First-principles data

LiI2Br in P1, no. 1 was studied in r2SCAN+rVV10, where its unit cell volume equals 259.8 Å³ and its number of formula units Z equals 2.

Within vdW-DF3-opt2, SrCa2F6 in P-31m, no. 162 is found to have a unit cell volume of 151.1 Å³, a number of formula units Z of 1 and a volume per atom of 16.79 Å³.

Al6P3As2Sb in Pmm2 was studied in DFT-PBEsol, where its unit cell volume (12 atoms) equals 270.4 Å³.

Na4ZnP2 in R-3m was studied in PET-MAD-S 1.6+D3(BJ) (machine-learned potential), where its unit cell volume (hexagonal axes, 21 atoms) equals 501.9 Å³ and its volume per atom equals 23.90 Å³.

Pb2HgSTeSe in Cm, no. 8 was studied in r2SCANh, where its unit cell volume equals 695.3 Å³ and its number of atoms in the cell equals 24.

hexagonal Mn5Si3 in P63/mcm was studied in PET-OMATPES (a learned potential that was trained on r2SCAN), at its own relaxed structure and not DFT's, where its unit cell volume (16 atoms) equals 203.5 Å³ and its volume per atom equals 12.72 Å³.

SbN9 in R-3, no. 148 was studied in DFT (LDA), where its unit cell volume (hexagonal axes) equals 776.0 Å³ and its number of atoms in the cell equals 60.

silver indium ditelluride in I-42d, no. 122 was studied in hybrid DFT (HSE06), where its unit cell volume equals 547.4 Å³ and its number of atoms in the cell equals 16.

ZnIn22SnO32 in P-42m, no. 111 was studied in DFT-PBEsol, where its unit cell volume equals 787.9 Å³ and its number of formula units Z equals 1.

As4TeSeS3 in P2_1, no. 4 was studied in r2SCAN+D4, where its unit cell volume equals 502.6 Å³ and its number of formula units Z equals 2.

Mg2Al3GaO8 in Cm, no. 8 was studied in hybrid DFT (HSE06), where its unit cell volume equals 243.8 Å³ and its number of formula units Z equals 2.

Within DFT-PBEsol, KHS in R3m is found to have a unit cell volume (hexagonal axes, Z = 3) of 198.8 Å³.